Computed values

* Zr-Ru-Ir-Sn compound Zr2RuIrSn2 (P-4m2): DFT (r2SCAN) unit cell volume (Z = 1) 128.5 Å³
* Lu5YO9 (P31m): r2SCAN0 cell volume V (Z = 1) 191.0 Å³
* LaCo3 (P63/mmc): DFT (r2SCAN) unit-cell volume 145.0 Å³, number of atoms in the cell 8
* NbMnP (Pnma): DFT (PBE) volume of the conventional unit cell (12 atoms) 157.7 Å³
* Ag-Au-Cu compound AgAu2Cu2 (C2/m): PET-OMAD-S (machine-learned potential) cell volume 147.5 Å³, number of formula units Z 2
* SrNb2O6 (P21/c): hybrid DFT (HSE06) volume of the unit cell 475.9 Å³, number of formula units Z 4
* Sc-Ag-Zn compound ScAg2Zn3 (P6/mmm): PET-MAD-S 1.6 (machine-learned potential) unit cell volume 101.5 Å³, number of atoms in the cell 6, volume per atom 16.91 Å³
* Ca-Zn-Ni compound Ca2ZnNi2 (C2/m): hybrid DFT (HSE06) unit-cell volume (10 atoms) 194.3 Å³
* Heusler HfCo2Sn (Fm-3m): DFT (LDA) (remark: doubtful) cell volume V 226.5 Å³, number of atoms in the cell 16, volume per atom 14.16 Å³
* Mg-In compound Mg4In3 (Immm): DFT (r2SCAN) unit cell volume 316.1 Å³, number of formula units Z 2
* scandium zinc nitride (Sc2ZnN) (P63/mmc): DFT (r2SCAN) unit cell volume 126.1 Å³, number of formula units Z 2
* HfTe5 (Cmcm): vdW-DF3-opt2 unit cell volume 792.5 Å³, number of formula units Z 4
* SiAsH6F (R3m): PET-OMat-S+D3(BJ) (machine-learned potential) cell volume V (hexagonal axes, 27 atoms) 403.2 Å³
* CuZn22GaMo8N32 (Cm): r2SCANh volume of the unit cell (Z = 2) 1541 Å³
* L10 FePd (P4/mmm): PET-OMat-S (machine-learned potential) unit cell volume (2 atoms) 27.57 Å³
* LuGeNO2 (Imma): MACE-MPA-0 (machine-learned potential) unit cell volume 213.4 Å³, number of formula units Z 4
* Ce-Co-Zn compound CeCo2Zn (Fm-3m): DFT (PBE) cell volume 245.9 Å³, number of formula units Z 4
* scandium bismuth selenide (ScBiSe3) (P21/m): PET-OMAD-S (machine-learned potential) volume of the conventional unit cell (10 atoms) 267.3 Å³
* CaCdNi5Zn5 (P3m1): MACE-MPA-0 (machine-learned potential) unit cell volume (12 atoms) 180.3 Å³
* ZrPd (Cmcm): MACE-MPA-0 (a learned potential that was trained on PBE), at its own relaxed structure and not DFT's volume of the conventional unit cell (Z = 4) 154.2 Å³
* yttrium niobium sulfide (YNbS4) (P2/c): OFR2 conventional cell volume 254.8 Å³, number of atoms in the cell 12
* Cs5Cd4As2Te2I3 (P4/mmm): r2SCAN+rVV10 unit-cell volume (16 atoms) 599.8 Å³, volume per atom 37.49 Å³
* strontium tin sulfide (SrSnS3) (R-3): hybrid DFT (HSE06) volume of the conventional unit cell (hexagonal axes, 30 atoms) 775.4 Å³
* ZrTi7Au2Ag2 (I4mm): SevenNet-l3i5 (machine-learned potential) volume of the conventional unit cell 428.0 Å³, number of formula units Z 2